| Compound | Space group | Functional | Result |
|---|---|---|---|
| cesium calcium iodide (Cs2CaI4) | No. 139 | r2SCAN | unit cell volume (14 atoms) 725.1 Å³; volume per atom 51.79 Å³ |
| La-Ir-Pt compound La2IrPt | No. 164 | r2SCAN | unit cell volume (Z = 1) 103.5 Å³; volume per atom 25.88 Å³ |
| Sc2Ga4AlInO12 | No. 5 | r2SCAN | unit cell volume 458.2 Å³; number of atoms in the cell 40 |
| CoCuInBi | Pmc21 | PBEsol | unit cell volume (Z = 2) 140.7 Å³ |